DFT results

When monoclinic YCI [No. 12] is calculated with DFT (r2SCAN), the lowest plasma energy Ep over electric-field directions is 0.60 eV, the intermediate-to-maximum principal plasma frequency ratio is 0.64, the total solar absorptance of a smooth, flat surface is 61 %, the visible light transmission (VLT) at 10 nm film thickness is 87 %, the quasi-static Q_LSPR (−ε1/ε2) at 633 nm is 0.00 and the reflectivity R(λ = 633 nm) is 33 %.

We ran r²SCAN+rVV10 on tetragonal Zn2HgMgSe4 [No. 121] and found that its B/G is 2.87, its longitudinal wave speed cL is 3.92 km s⁻¹, its transverse elastic wave velocity vt is 1.91 km s⁻¹, its average sound velocity is 2.15 km s⁻¹, its Debye temperature TD is 219 K and its minimal lattice thermal conductivity (k_min) is 0.51 W/m-K.

When CsCl-type IrAl is calculated with PET-OMAD-S (machine-learned potential), the average volume per atom is 13.4 Å³ per atom.

When the triclinic zinc metatitanate(010) surface [No. 2] (9.7 Å film) is calculated with hybrid DFT (HSE06), the surface electron affinity is 3.16 eV.

We ran r²SCAN + spin-orbit coupling on tetragonal Sr4SbAsO [No. 107] and found that its Seebeck coefficient S of the undoped material at 900 K is -304 μV/K.

When C8H6BrCl3O [P-1] is calculated with r²SCAN+rVV10, the absolute value of the nuclear quadrupole coupling constant of bromine is 545 MHz and the highest nuclear quadrupole resonance frequency of bromine is 272 MHz.

When hexagonal La5Sb3Br [No. 193] is calculated with PBEsol + spin-orbit coupling, the (1/ρ)(dρ/dT) at 300 K is 0.35 % per K, the volume resistivity at 77 K is 12 micro-ohm cm, the resistivity of a 8 nm nanowire along the most favorable of the three axes at 300 K is 39 micro-ohm cm, the 300 K current-weighted mean free path of conduction electrons is 5.8 nm, the τ_Drude (300 K) is 15 fs and the electron thermal conductivity ke at 300 K (WF law) is 12 W/m-K.

We ran a dielectric-dependent hybrid + spin-orbit coupling on BaZr0.5Sn0.5O3/BiYO3 on BaZr0.75Hf0.25O3(001) (remark: this method failed a lab check: barrier for electrons) and found that its conduction band lineup (BiYO3 measured from BaZr0.5Sn0.5O3) is -1.380 eV.

We ran DFT (r2SCAN) on SrAg4Si2 [Cmmm] and found that its bandwidth of hyperbolic dispersion is 0.00 eV and its avg. Im ε_inter for λ from 800 to 2500 nm is 18.

When Pt8AgAu [P2/m] is calculated with hybrid DFT (HSE06), the calculated energy band gap is 0.00 eV.

We ran hybrid DFT (HSE06) on rhombohedral ZrNp3Na3S8 [No. 166] and found that its calculated smallest direct gap is 1.02 eV.

We ran DFT (LDA) on In4Al3Sb7 [R3m] (R3m order with 14% unlike pairs) (remark: doubtful: it includes the strain energy of another functional's geometry) and found that its formation energy per atom is -0.11 eV atom⁻¹.

We ran r²SCAN+rVV10 on monoclinic In2SrBa2As4 [No. 12] and found that its average volume per atom is 29.8 Å³ per atom.

We ran DFT (r2SCAN) on orthorhombic PdNa2SiP2 [No. 72] and found that its calculated energy band gap is 0.81 eV.

When tetragonal calcium titanate is calculated with hybrid DFT (HSE06), the calculated smallest direct gap is 3.86 eV. Measurements on CaTiO3 (orthorhombic perovskite, Pnma) find a smallest direct gap of 3.5 eV (Gamma-Gamma, approximate).

When triclinic C32H26CrN6S8 [No. 2] is calculated with r²SCAN+rVV10, the μ_0M_s is 0.027 T.